Calculated properties

Q: What does r²SCAN+SOC give for Cs2Na3TlO4 (P21/c)?
A: The spin-splitting energy ΔE (VB) is 0.00 meV, the valence-band spin-splitting constant is 0.00 eV Å, the magnitude of the conduction-band spin splitting is 0.00 meV and the spin-splitting coefficient α for conduction electrons is 0.00 eV Å.